- trigonal Mn2NiO8 (P-3, no. 147): r2SCAN+U+rVV10 spontaneous magnetization 0.16 T
- La3Pd6Ag2 (Im-3m): r2SCAN meta-GGA number of interstitial electrons per formula unit 0.14
- two-layer pseudowollastonite (CaO3Si), (11-1) slab, O termination above SiO, O and Ca, from the bulk band edges: r2SCAN meta-GGA surface electron affinity 1.88 eV
- Mg3Au2Zn (P4/mmm), (110) surface, 11.7 Å film: DFT (PBEsol) E_vac − EF 4.11 eV
- I4/m Hf5Te4(100) on Cmcm LaRh(001): r2SCAN+rVV10 work per unit area to separate the interface into two free surfaces 1.64 J/m2, minimum interfacial distance 2.58 Å, CPD 0.753 eV
- monoclinic As2BCs3 (C2/c, no. 15): r2SCAN+rVV10 formation energy per atom -0.56 eV/atom
- jarlite-type Al6F34Na2Sr7: r2SCAN meta-GGA me* (DOS) 0.54 m₀, Nc at 300 K 1e+19 per cm³, ΔE to next CB 1.41 eV, hole effective mass 26 m₀, DOS effective mass m*_DOS (holes) 16 m₀, effective valence band density of states (300 K) 1.7e+21 per cm³
- NaCdP (P63/mmc): vdW-DF3-opt1 elastic modulus C33 23.97 GPa, elastic modulus C44 15.76 GPa, polycrystalline Poisson's ratio ν (Hill average) 0.269, vL (polycrystal) 3.879 km s⁻¹, S-wave velocity of the polycrystalline material 2.181 km s⁻¹, Debye temperature (elastic) 257.2 K